Simulation summary

r2SCAN+rVV10 with HSE06 band edges run on orthorhombic InGaN2(100) [wurtzite (11-20)] with an α-NdB3O6(10-1) overlayer (remark: 4f levels left out) finished: VBM of the film relative to the substrate = -1.75 eV, CBM of the film relative to the substrate = 4.11 eV
r2SCAN+rVV10 with HSE06 band edges run on α-Mg3Sb2(10-11) with a TiO2(101) [P42/mnm] overlayer finished: VBM of the film relative to the substrate = -3.21 eV, CBM of the film relative to the substrate = -0.352 eV
r2SCAN+rVV10 with HSE06 band edges run on ferroelectric orthorhombic ZrO2(210) with an α-CdP2(110) overlayer finished: VBM of the film relative to the substrate = 3.11 eV, CBM of the film relative to the substrate = -0.27 eV
r2SCAN+rVV10 with HSE06 band edges run on monoclinic ScAl3N4(010) [wurtzite (11-20)] with a cubic SrTiO3(110) overlayer finished: VBM of the film relative to the substrate = -0.712 eV, CBM of the film relative to the substrate = -2.42 eV
r2SCAN+rVV10 with HSE06 band edges run on SiO2(101) [P41212] with a GaSe(0001) [P63/mmc] overlayer finished: VBM of the film relative to the substrate = 3.48 eV, CBM of the film relative to the substrate = -2.29 eV
r2SCAN+rVV10 with HSE06 band edges run on P212121 BaSiO3(001) on Fm-3m CrN(100) finished: VBM of the film relative to the substrate = -3.16 eV, CBM of the film relative to the substrate = 1.68 eV
r2SCAN+rVV10 with HSE06 band edges run on trigonal Nd2O2S(01-11) with a monoclinic B4C(010) overlayer (remark: 4f levels left out) finished: VBM of the film relative to the substrate = 1.39 eV, CBM of the film relative to the substrate = 1.28 eV
r2SCAN+rVV10 with HSE06 band edges run on tetragonal ZrO2(101) with a monoclinic V2O5(001) overlayer finished: VBM of the film relative to the substrate = -1.42 eV, CBM of the film relative to the substrate = -4.28 eV
r2SCAN+rVV10 with HSE06 band edges run on cubic Ge(110) with a cubic NaCl(110) overlayer, coincidence cell 4 finished: VBM of the film relative to the substrate = -4.37 eV, CBM of the film relative to the substrate = 1.65 eV
r2SCAN+rVV10 with HSE06 band edges run on rhombohedral CuInO2(01-12) with a marcasite-type OsSb2(010) overlayer finished: VBM of the film relative to the substrate = 0.525 eV, CBM of the film relative to the substrate = -0.277 eV
r2SCAN+rVV10 with HSE06 band edges run on zinc-blende ZnTe(110) with a cubic ScNiSb(110) overlayer finished: VBM of the film relative to the substrate = 1.34 eV, CBM of the film relative to the substrate = -0.33 eV
r2SCAN+rVV10 with HSE06 band edges run on Amm2 La4O4Se3(010) on P4/nbm BaAl2Te4(100) finished: VBM of the film relative to the substrate = 0.36 eV, CBM of the film relative to the substrate = 0.57 eV
r2SCAN+rVV10 with HSE06 band edges run on orthorhombic BaZnOS(110) with a tetragonal CdZnTe2(100) [zincblende (110)] overlayer finished: VBM of the film relative to the substrate = 0.32 eV, CBM of the film relative to the substrate = -1.53 eV
r2SCAN+rVV10 with HSE06 band edges run on orthorhombic GeSe(100) with a cubic Ca3SnO(100) overlayer finished: VBM of the film relative to the substrate = 1.48 eV, CBM of the film relative to the substrate = 0.39 eV
r2SCAN+rVV10 with HSE06 band edges run on Fm-3m LaN(100) on I4/mmm Ba2ZrS4(001) finished: VBM of the film relative to the substrate = 1.05 eV, CBM of the film relative to the substrate = 0.33 eV
r2SCAN+rVV10 with HSE06 band edges run on cubic Ge(111) with a rhombohedral Al2O3(0001) overlayer finished: VBM of the film relative to the substrate = -3.42 eV, CBM of the film relative to the substrate = 4.10 eV; vs experiment: the interface of Ge with Al2O3: conduction band offset 2.1 eV (Al2O3's edge is the higher, film, ALD oxide, threshold extrapolated to zero field, Ge gap subtracted, internal photoemission)
r2SCAN+rVV10 with HSE06 band edges run on orthorhombic Ca2SnO4(010) with a cubic BP(111)B overlayer finished: VBM of the film relative to the substrate = 3.24 eV, CBM of the film relative to the substrate = 0.72 eV
r2SCAN+rVV10 with HSE06 band edges run on orthorhombic BaCO3(101) with a rock-salt KF(100) overlayer finished: VBM of the film relative to the substrate = -1.73 eV, CBM of the film relative to the substrate = 0.409 eV
r2SCAN+rVV10 with HSE06 band edges run on cubic ZnSe(110) with a tetragonal MgSiAs2(101) overlayer finished: VBM of the film relative to the substrate = 1.01 eV, CBM of the film relative to the substrate = 0.43 eV
r2SCAN+rVV10 with HSE06 band edges run on rhombohedral NaLuS2(0001) with a hexagonal BN(0001) overlayer finished: VBM of the film relative to the substrate = -3.20 eV, CBM of the film relative to the substrate = -0.926 eV
r2SCAN+rVV10 with HSE06 band edges run on trigonal Te(10-10) with an orthorhombic MgB7(011) overlayer finished: VBM of the film relative to the substrate = -0.50 eV, CBM of the film relative to the substrate = 1.24 eV
r2SCAN+rVV10 with HSE06 band edges run on zinc-blende ZnTe(110) with a rhombohedral NdAlO3(11-20) overlayer (remark: 4f levels left out) finished: VBM of the film relative to the substrate = -3.16 eV, CBM of the film relative to the substrate = 0.482 eV
HSE06 run on tetragonal ZnSnP2(110) with a tetragonal InGaAs2(112) [zincblende (110)] overlayer, coincidence cell 3 (remark: not checked against measurements) finished: VBM of the film relative to the substrate = 0.44 eV, CBM of the film relative to the substrate = -0.69 eV
r2SCAN+rVV10 with HSE06 band edges run on P-4m2 CdZnTe2(100) [zincblende (110)] on Cmc21 Bi2SiO5(110) finished: VBM of the film relative to the substrate = 1.64 eV, CBM of the film relative to the substrate = -0.565 eV